formula  symmetry  system  method  remark  result
Ba₃(PSe₄)(PO₄)  P-1  hole transport  r²SCAN with spin–orbit coupling  -  highest power factor over relaxation time (300 K) 4.5 ×10¹⁰ W/(m K² s); highest power factor over relaxation time (600 K) 8.0 ×10¹⁰ W/(m K² s); highest power factor over relaxation time (900 K) 11 ×10¹⁰ W/(m K² s)
Na₅P₃O₁₀  C2/c  hole transport  HSE06 with spin–orbit coupling  The holes are so heavy that they may hop rather than move in bands, which the calculation assumes  highest power factor over relaxation time (300 K) 9.3 ×10¹⁰ W/(m K² s); highest power factor over relaxation time (600 K) 9.9 ×10¹⁰ W/(m K² s); highest power factor over relaxation time (900 K) 8.6 ×10¹⁰ W/(m K² s)
Ag₂PO₃F  C2/c  mobile electrons  HSE06 with spin–orbit coupling  -  highest power factor over relaxation time (300 K) 2.9 ×10¹⁰ W/(m K² s); highest power factor over relaxation time (600 K) 7.7 ×10¹⁰ W/(m K² s); highest power factor over relaxation time (900 K) 13 ×10¹⁰ W/(m K² s)
Ba2VO2F5  P-1  electrons  HSE06 with spin–orbit coupling  The electrons are so heavy that they may hop rather than move in bands, which the calculation assumes  highest power factor over relaxation time (300 K) 1.7 ×10¹⁰ W/(m K² s); highest power factor over relaxation time (600 K) 1.1 ×10¹⁰ W/(m K² s); highest power factor over relaxation time (900 K) 0.95 ×10¹⁰ W/(m K² s)
NaSmTe₂  R-3m  hole transport  r²SCAN with spin–orbit coupling  The undoped crystal's own electrons and holes change the coefficient by 10 μV/K or more up to 10¹⁸ per cm³ at 900 K, and the second set's often at heavier doping and lower temperature too. Those values hang on the gap, and on giving electrons and holes the same relaxation time. r2SCAN usually makes a gap too narrow. In the DFT code and without spin-orbit coupling, HSE06 gives these bands a gap of 1.72 eV  highest power factor over relaxation time (300 K) 6.2 ×10¹⁰ W/(m K² s); highest power factor over relaxation time (600 K) 17 ×10¹⁰ W/(m K² s); highest power factor over relaxation time (900 K) 27 ×10¹⁰ W/(m K² s)
ScNbCo2Bi2  Pmn21  holes  HSE06 with spin–orbit coupling  -  highest power factor over relaxation time (300 K) 5.7 ×10¹⁰ W/(m K² s); highest power factor over relaxation time (600 K) 17 ×10¹⁰ W/(m K² s); highest power factor over relaxation time (900 K) 31 ×10¹⁰ W/(m K² s)
Mg3In2F8  C2/m  holes  r²SCAN with spin–orbit coupling  -  highest power factor over relaxation time (300 K) 7.8 ×10¹⁰ W/(m K² s); highest power factor over relaxation time (600 K) 17 ×10¹⁰ W/(m K² s); highest power factor over relaxation time (900 K) 24 ×10¹⁰ W/(m K² s)
ordered Cd₀.₅Zn₀.₅Se₀.₅S₀.₅  R3m  hole transport  HSE06 with spin–orbit coupling  -  highest power factor over relaxation time (with a coefficient of at least 100 microvolt per K, 300 K) 4.3 ×10¹⁰ W/(m K² s); highest power factor over relaxation time (with a coefficient of at least 100 microvolt per K, 600 K) 15 ×10¹⁰ W/(m K² s)
fergusonite YNbO4  C2/c  electrons  r²SCAN with spin–orbit coupling  -  highest power factor over relaxation time (300 K) 18 ×10¹⁰ W/(m K² s); highest power factor over relaxation time (600 K) 36 ×10¹⁰ W/(m K² s); highest power factor over relaxation time (900 K) 41 ×10¹⁰ W/(m K² s)
Ba2TbSbO6  Fm-3m  holes  hybrid DFT (HSE06)  -  highest power factor over relaxation time (300 K) 34 ×10¹⁰ W/(m K² s); highest power factor over relaxation time (600 K) 59 ×10¹⁰ W/(m K² s); highest power factor over relaxation time (900 K) 69 ×10¹⁰ W/(m K² s)
Ag₃SbSe₄  I-42m  mobile electrons  HSE06 with spin–orbit coupling  -  highest power factor over relaxation time (300 K) 2.8 ×10¹⁰ W/(m K² s); highest power factor over relaxation time (600 K) 9.5 ×10¹⁰ W/(m K² s); highest power factor over relaxation time (900 K) 19 ×10¹⁰ W/(m K² s)
In2O3  Pbca  electrons  r²SCAN with spin–orbit coupling  -  highest power factor over relaxation time (300 K) 1.7 ×10¹⁰ W/(m K² s); highest power factor over relaxation time (600 K) 5.0 ×10¹⁰ W/(m K² s); highest power factor over relaxation time (900 K) 9.0 ×10¹⁰ W/(m K² s)
DyTiO3Cl  C2/m  electrons  hybrid DFT (HSE06)  The electrons are so heavy that they may hop rather than move in bands, which the calculation assumes  highest power factor over relaxation time (300 K) 8.2 ×10¹⁰ W/(m K² s); highest power factor over relaxation time (600 K) 13 ×10¹⁰ W/(m K² s); highest power factor over relaxation time (900 K) 16 ×10¹⁰ W/(m K² s)
Mg₃MoN₄  C2/m  mobile electrons  r²SCAN with spin–orbit coupling  -  highest power factor over relaxation time (with a coefficient of at least 100 microvolt per K, 300 K) 7.8 ×10¹⁰ W/(m K² s)
hexagonal Pd2Ge  P-62m  holes  HSE06 with spin–orbit coupling  -  highest power factor over relaxation time (300 K) 0.59 ×10¹⁰ W/(m K² s); highest power factor over relaxation time (600 K) 2.2 ×10¹⁰ W/(m K² s); highest power factor over relaxation time (900 K) 4.5 ×10¹⁰ W/(m K² s)
In2BP3O12  P63/m  holes  r²SCAN with spin–orbit coupling  The holes are so heavy that they may hop rather than move in bands, which the calculation assumes  highest power factor over relaxation time (300 K) 6.3 ×10¹⁰ W/(m K² s); highest power factor over relaxation time (600 K) 6.8 ×10¹⁰ W/(m K² s); highest power factor over relaxation time (900 K) 6.7 ×10¹⁰ W/(m K² s)
CuGaO₂  Pna2₁  mobile electrons  r²SCAN with spin–orbit coupling  The undoped crystal's own electrons and holes change the coefficient by 10 μV/K or more up to 10¹⁹ per cm³ at 600 K and up to 10¹⁹ at 900 K, and the second set's often at heavier doping and lower temperature too. Those values hang on the gap, and on giving electrons and holes the same relaxation time. r2SCAN usually makes a gap too narrow. HSE06 gives these bands a gap of 1.53 eV  highest power factor over relaxation time (300 K) 4.5 ×10¹⁰ W/(m K² s); highest power factor over relaxation time (600 K) 12 ×10¹⁰ W/(m K² s); highest power factor over relaxation time (900 K) 21 ×10¹⁰ W/(m K² s)
Ag2In2Te3S  C2  holes  HSE06 with spin–orbit coupling  -  highest power factor over relaxation time (300 K) 5.5 ×10¹⁰ W/(m K² s); highest power factor over relaxation time (600 K) 18 ×10¹⁰ W/(m K² s); highest power factor over relaxation time (900 K) 31 ×10¹⁰ W/(m K² s)
ordered Hf₀.₅Zr₀.₅GeO₄  I-4m2  mobile electrons  r²SCAN with spin–orbit coupling  -  highest power factor over relaxation time (300 K) 5.1 ×10¹⁰ W/(m K² s); highest power factor over relaxation time (600 K) 14 ×10¹⁰ W/(m K² s); highest power factor over relaxation time (900 K) 24 ×10¹⁰ W/(m K² s)
LaCuTeS  P2₁/c  mobile electrons  HSE06 with spin–orbit coupling  -  highest power factor over relaxation time (300 K) 4.1 ×10¹⁰ W/(m K² s); highest power factor over relaxation time (600 K) 11 ×10¹⁰ W/(m K² s); highest power factor over relaxation time (900 K) 18 ×10¹⁰ W/(m K² s)
half-Heusler TaFeSb  F-43m  mobile electrons  r²SCAN with spin–orbit coupling  The undoped crystal's own electrons and holes change the coefficient by 10 μV/K or more up to 10¹⁸ per cm³ at 900 K, and the second set's often at heavier doping and lower temperature too. Those values hang on the gap, and on giving electrons and holes the same relaxation time. HSE06 gives these bands a gap of 1.57 eV  highest power factor over relaxation time (300 K) 7.7 ×10¹⁰ W/(m K² s); highest power factor over relaxation time (600 K) 19 ×10¹⁰ W/(m K² s); highest power factor over relaxation time (900 K) 40 ×10¹⁰ W/(m K² s)
Mg₂HgTe₃  Cc  mobile electrons  r²SCAN with spin–orbit coupling  -  highest power factor over relaxation time (with a coefficient of at least 100 microvolt per K, 300 K) 1.6 ×10¹⁰ W/(m K² s); highest power factor over relaxation time (with a coefficient of at least 100 microvolt per K, 600 K) 5.6 ×10¹⁰ W/(m K² s)
ordered Ge₀.₅Si₀.₅S₂  I-4  mobile electrons  HSE06 with spin–orbit coupling  -  highest power factor over relaxation time (300 K) 4.6 ×10¹⁰ W/(m K² s); highest power factor over relaxation time (600 K) 12 ×10¹⁰ W/(m K² s); highest power factor over relaxation time (900 K) 23 ×10¹⁰ W/(m K² s)
Cu3PSe4  Pmn21  holes  r²SCAN with spin–orbit coupling  The undoped crystal's own electrons and holes change the coefficient by 10 μV/K or more up to 10¹⁹ per cm³ at 600 K and up to 10²⁰ at 900 K, and the second set's often at heavier doping and lower temperature too. Those values, of which some even have their sign reversed, hang on the gap, and on giving electrons and holes the same relaxation time. r2SCAN usually makes a gap too narrow. HSE06 gives these bands a gap of 1.02 eV  highest power factor over relaxation time (300 K) 7.0 ×10¹⁰ W/(m K² s); highest power factor over relaxation time (600 K) 23 ×10¹⁰ W/(m K² s); highest power factor over relaxation time (900 K) 41 ×10¹⁰ W/(m K² s)
ordered Zr₀.₅Ti₀.₅O₂  P1  hole transport  r²SCAN with spin–orbit coupling  -  highest power factor over relaxation time (300 K) 5.9 ×10¹⁰ W/(m K² s); highest power factor over relaxation time (600 K) 14 ×10¹⁰ W/(m K² s); highest power factor over relaxation time (900 K) 20 ×10¹⁰ W/(m K² s)
beta-AgGaO₂  -  mobile electrons  r²SCAN with spin–orbit coupling  The undoped crystal's own electrons and holes change the coefficient by 10 μV/K or more up to 10¹⁸ per cm³ at 600 K and up to 10¹⁹ at 900 K, and the second set's often at heavier doping and lower temperature too. Those values hang on the gap, and on giving electrons and holes the same relaxation time. r2SCAN usually makes a gap too narrow. HSE06 gives these bands a gap of 1.78 eV  highest power factor over relaxation time (300 K) 2.0 ×10¹⁰ W/(m K² s); highest power factor over relaxation time (600 K) 5.6 ×10¹⁰ W/(m K² s); highest power factor over relaxation time (900 K) 10 ×10¹⁰ W/(m K² s)
Sr₄PtTi₃O₁₂  P4/m  mobile electrons  r²SCAN with spin–orbit coupling  -  highest power factor over relaxation time (with a coefficient of at least 100 microvolt per K, 300 K) 7.2 ×10¹⁰ W/(m K² s); highest power factor over relaxation time (with a coefficient of at least 100 microvolt per K, 600 K) 15 ×10¹⁰ W/(m K² s)
CaSc₂O₄  Pnma  mobile electrons  r²SCAN with spin–orbit coupling  -  highest power factor over relaxation time (300 K) 5.0 ×10¹⁰ W/(m K² s); highest power factor over relaxation time (600 K) 13 ×10¹⁰ W/(m K² s); highest power factor over relaxation time (900 K) 22 ×10¹⁰ W/(m K² s)
rhombohedral Bi₂Te₃  -  mobile electrons  HSE06 with spin–orbit coupling  -  highest power factor over relaxation time (with a coefficient of at least 100 microvolt per K, 600 K) 10 ×10¹⁰ W/(m K² s); highest power factor over relaxation time (with a coefficient of at least 100 microvolt per K, 900 K) 13 ×10¹⁰ W/(m K² s)
La₃CuGeS₇  P6₃  hole transport  r²SCAN with spin–orbit coupling  -  highest power factor over relaxation time (300 K) 6.1 ×10¹⁰ W/(m K² s); highest power factor over relaxation time (600 K) 7.4 ×10¹⁰ W/(m K² s); highest power factor over relaxation time (900 K) 8.1 ×10¹⁰ W/(m K² s)
LiH₂AsO₄  Pna2₁  hole transport  r²SCAN with spin–orbit coupling  The holes are so heavy that they may hop rather than move in bands, which the calculation assumes  highest power factor over relaxation time (300 K) 6.8 ×10¹⁰ W/(m K² s); highest power factor over relaxation time (600 K) 6.0 ×10¹⁰ W/(m K² s); highest power factor over relaxation time (900 K) 5.1 ×10¹⁰ W/(m K² s)
CuPtAsS₂  Cmc2₁  hole transport  r²SCAN with spin–orbit coupling  The undoped crystal's own electrons and holes change the coefficient by 10 μV/K or more up to 10²⁰ per cm³ at 300 K, up to 10²⁰ at 600 K and up to 10²¹ at 900 K, and the second set's often at heavier doping and lower temperature too. Those values, of which some even have their sign reversed, hang on the overlap, and on giving electrons and holes the same relaxation time. r2SCAN can close a real gap. HSE06 gives these bands a gap of 0.43 eV  highest power factor over relaxation time (300 K) 2.7 ×10¹⁰ W/(m K² s); highest power factor over relaxation time (600 K) 12 ×10¹⁰ W/(m K² s); highest power factor over relaxation time (900 K) 22 ×10¹⁰ W/(m K² s)